Ir1 O6 Y3 [R-3], point defect F_{O}, Wyckoff site 18f, x = 0.04, y = 0.21, z = 0.4, optimal growth conditions for forming this defect; r²SCAN with HSE06 band edges; defect formation energy at mid-gap: 2.33 eV
Bi2 S2 Te1 [R3m], point defect F_{S}, Wyckoff position 3a at (0, 0, 0.83), chemical potentials most favourable to the defect; r²SCAN+rVV10 with HSE06 band edges; defect formation energy at mid-gap: 0.21 eV
Bi2Se3 [C2/m], Pb on Bi's site, site 4i at 0.23 0 0.7, in the growth that favours it most; r²SCAN+rVV10 with HSE06 band edges; defect formation energy at mid-gap: 1.28 eV
chalcopyrite-type ZnSiP2, point defect Si_{i}, in the growth limit that most favours this defect; r²SCAN with HSE06 band edges; defect formation energy at mid-gap: 4.34 eV